We ran DFT-r2SCAN on Sr2Bi3FeO12 (space group P-1) and found that its total magnetic moment is 0.00 μB per formula unit.
When magnesium thioaluminate (space group P$\bar{4}$2c) is calculated with DFT-r2SCAN, the total magnetic moment is 0.00 μB per formula unit.